{"compound": "La3Ni2PdSn3", "space_group": "P-62m", "method": "r2SCAN meta-GGA", "energy above the ground-state hull [meV per atom]": 42, "atomization energy per atom [eV/atom]": 4.61, "DOS at EF [per eV per atom]": 0.30, "bare Sommerfeld coefficient [mJ/(mol K²)]": 6.30, "density ρ [g cm⁻³]": 8.06, "SOC-corrected formation energy [eV/atom]": -0.729}
{"compound": "Chevrel-phase KMo6S8", "method": "r2SCAN meta-GGA", "energy above the ground-state hull [meV per atom]": 29, "atomization energy per atom [eV/atom]": 4.79, "DOS at EF [per eV per atom]": 0.52, "bare Sommerfeld coefficient [mJ/(mol K²)]": 18.6, "density ρ [g cm⁻³]": 4.89}
{"compound": "Ti5CuGa3", "space_group": "P6_3/mcm", "method": "r2SCAN meta-GGA", "energy above the ground-state hull [meV per atom]": 43, "atomization energy per atom [eV/atom]": 4.39, "DOS at EF [per eV per atom]": 0.73, "bare Sommerfeld coefficient [mJ/(mol K²)]": 15.48, "density ρ [g cm⁻³]": 6.07}
{"compound": "CoNi3Pd", "space_group": "P2_1/m", "method": "r2SCAN meta-GGA", "energy above the ground-state hull [meV per atom]": 88, "atomization energy per atom [eV/atom]": 4.49, "DOS at EF [per eV per atom]": 1.19, "bare Sommerfeld coefficient [mJ/(mol K²)]": 14.05, "density ρ [g cm⁻³]": 9.77}
{"compound": "LaPd2Pt", "space_group": "P4/mmm", "method": "r2SCAN meta-GGA", "energy above the ground-state hull [meV per atom]": 33, "atomization energy per atom [eV/atom]": 5.32, "DOS at EF [per eV per atom]": 0.26, "bare Sommerfeld coefficient [mJ/(mol K²)]": 2.44, "density ρ [g cm⁻³]": 12.19, "SOC-corrected formation energy [eV/atom]": -0.837}
{"compound": "BaPtAl", "space_group": "P4/nmm", "method": "r2SCAN+rVV10", "energy above the ground-state hull [meV per atom]": 24, "atomization energy per atom [eV/atom]": 4.89, "DOS at EF [per eV per atom]": 0.62, "bare Sommerfeld coefficient [mJ/(mol K²)]": 4.35, "density ρ [g cm⁻³]": 7.59, "SOC-corrected formation energy [eV/atom]": -0.843}
{"compound": "CaCo2B2", "space_group": "Fddd", "method": "r2SCAN meta-GGA", "energy above the ground-state hull [meV per atom]": 33, "atomization energy per atom [eV/atom]": 5.10, "DOS at EF [per eV per atom]": 0.20, "bare Sommerfeld coefficient [mJ/(mol K²)]": 2.40, "density ρ [g cm⁻³]": 5.00}
{"compound": "LaMg6Cu2", "space_group": "P4/mmm", "method": "r2SCAN meta-GGA", "energy above the ground-state hull [meV per atom]": 46, "atomization energy per atom [eV/atom]": 2.52, "DOS at EF [per eV per atom]": 0.55, "bare Sommerfeld coefficient [mJ/(mol K²)]": 11.61, "density ρ [g cm⁻³]": 3.49}
{"compound": "La2ScSnC", "space_group": "P4/mmm", "method": "r2SCAN meta-GGA", "energy above the ground-state hull [meV per atom]": 92, "atomization energy per atom [eV/atom]": 5.17, "DOS at EF [per eV per atom]": 0.64, "bare Sommerfeld coefficient [mJ/(mol K²)]": 7.50, "density ρ [g cm⁻³]": 5.92, "SOC-corrected formation energy [eV/atom]": -0.621}
{"compound": "La3YAg4", "space_group": "P4/mmm", "method": "r2SCAN meta-GGA", "energy above the ground-state hull [meV per atom]": 10, "atomization energy per atom [eV/atom]": 3.70, "DOS at EF [per eV per atom]": 0.76, "bare Sommerfeld coefficient [mJ/(mol K²)]": 14.32, "density ρ [g cm⁻³]": 7.28}
{"compound": "AlTi3S6", "space_group": "C2/c", "method": "r2SCAN meta-GGA", "energy above the ground-state hull [meV per atom]": 59, "atomization energy per atom [eV/atom]": 5.02, "DOS at EF [per eV per atom]": 0.06, "bare Sommerfeld coefficient [mJ/(mol K²)]": 1.4, "density ρ [g cm⁻³]": 3.36}
{"compound": "La2Zn5Ga3", "space_group": "Ibam", "method": "r2SCAN meta-GGA", "energy above the ground-state hull [meV per atom]": 0.0, "atomization energy per atom [eV/atom]": 2.92, "DOS at EF [per eV per atom]": 0.28, "bare Sommerfeld coefficient [mJ/(mol K²)]": 6.5, "density ρ [g cm⁻³]": 6.96}